Simulation summary

cubic Ca1 Hf1 O6 Pb1 Sn1 [F-43m] | MACE-MPA-0 (machine-learned potential) | unit-cell volume: 555.1 Å³ | number of atoms in the cell: 40
monoclinic Ca1 O8 Sb2 Sn1 [C2/m] | vdW-DF-cx | unit-cell volume (Z = 2): 313.7 Å³
orthorhombic Ag5 Pt1 [Cmmm] | SevenNet-l3i5 (machine-learned potential) | unit-cell volume: 210.6 Å³ | number of atoms in the cell: 12 | volume per atom: 17.55 Å³
CrOCl [Pmmn] | r2SCAN+U+rVV10 | unit-cell volume (6 atoms): 94.86 Å³ | volume per atom: 15.81 Å³
orthorhombic Se1 Zn1 [Cmc2_1] | LDA | unit-cell volume: 174.6 Å³ | number of formula units Z: 4 | volume per atom: 21.83 Å³
γ-TiCu | MACE-MPA-0 (machine-learned potential) | unit-cell volume (4 atoms): 57.64 Å³
tetragonal Al1 Cs8 O4 [I4/mcm] | r2SCAN | unit-cell volume: 2780 Å³ | number of formula units Z: 4
tetragonal Cu3 In1 [I4/mmm] | HSE06 | unit-cell volume: 114.4 Å³ | number of atoms in the cell: 8